Calculated properties

Calculations on ScTaFeRu in F-43m with DFT (r2SCAN) yield an optical reflectivity R at 450 nm of 53 %, an optical reflectivity R at 550 nm of 53 %, an optical reflectivity R at 633 nm of 51 % and an optical reflectivity R at 650 nm of 51 %.